At the r2SCAN level, LaCoIn2 [Cmcm] shows an electric field gradient (EFG) V_zz at lanthanum nuclei of 14.4 ×10²¹ V/m², a (V_xx − V_yy)/V_zz at the La site of 0.52, an unsigned quadrupole coupling constant (QCC) of La of 71.6 MHz, a frequency of the uppermost La NQR line of 14.9 MHz, an electric field gradient (EFG) V_zz at cobalt nuclei of 10.6 ×10²¹ V/m² and a (V_xx − V_yy)/V_zz at the Co site of 0.24.

At the r2SCAN level, a neutral Pt vacancy (site 1 of 3) in WPt5 [Cmmm] (36-atom cell) shows a mean radial displacement of the defect's first coordination shell (positive outward) of -0.083 Å and a max. displacement of host atoms of 0.123 Å.

At the r2SCAN+rVV10 level, B3N3H3Br3 [Pnma] shows a specific heat c_v at 298 K of 0.499 J/(g K).

At the r2SCAN+rVV10 shifted to the HSE06 gap level, Li2AtBr [P3m1] shows a direct absorption onset at α = 1 μm⁻¹ of 4.16 eV, a calculated onset–gap separation (E_onset − E_gap) of 0.06 eV, a direct absorption onset at α = 10 μm⁻¹ of 5.69 eV, a direct absorption coefficient at 589 nm of 0.00 per μm and an ideal PCE at 0.5 μm absorber thickness (direct transitions only) of 0.0 %.

According to r2SCAN+rVV10, indium (101)/Co2FeSi (100), lattice match 3 has an interfacial work of separation of 3.04 J m-2, a shortest interatomic distance across the interface of 2.58 Å and a CPD of -0.316 eV.

According to Stillinger-Weber (force field), Cd4HgS2Te3 [Cm] has an elastic-constant Debye temperature T_D of 207.9 K.

At the r2SCAN level, Y3NiAu [C2/m] shows a N(E_F) of 0.95 per eV per atom.

According to r2SCAN, GdTiO3Cl [C2/m] has an occupation n_5d per Gd atom of 1.2, a gadolinium 5d band centre (filled states only, valence band top at zero) of -2.28 eV, an occupation n_4f per Gd atom of 7.1, a gadolinium 4f band centre (filled states only, valence band top at zero) of -2.15 eV, an occupation n_3d per Ti atom of 1.9 and a titanium 3d band centre (filled states only, valence band top at zero) of -2.70 eV.

According to r2SCAN+rVV10, amorphous C51H20Si16N13 at 2.572 g/cm³ (remark: a learned potential made the glass; the alloy has partly unmixed; this method failed its lab check; its conductivities tend to be low) has a harmonic Allen-Feldman heat conductivity at room temperature of 1.28 W/(m·K) and a 300 K thermal diffusivity of 0.640 mm²/s.

At the r2SCAN with spin–orbit coupling level, negative charge carriers (e⁻) in Ca5Te4S [Immm] shows a 900 K Seebeck coefficient when doped to 1e+18 carriers per cubic centimeter of -632 μV K⁻¹, a 900 K Seebeck coefficient when doped to 1e+19 carriers per cubic centimeter of -434 μV K⁻¹, a 900 K Seebeck coefficient when doped to 1e+20 carriers per cubic centimeter of -242 μV K⁻¹ and a 900 K Seebeck coefficient when doped to 1e+21 carriers per cubic centimeter of -88 μV K⁻¹.

According to at 0 K, r2SCAN+rVV10, delta-gallium monoselenide [P63mc] has a maximum clamped Pockels coefficient r^S of 0.16 pm/V, a maximum clamped electro-optic figure of merit n³r of 2.3 pm/V and a maximum clamped electro-optic figure of merit n³r/ε (ε along the field) of 0.348 pm/V.

At the AM05 level, Cd3ZnTe4 [R3m] shows a calculated E_g^dir of 0.764 eV.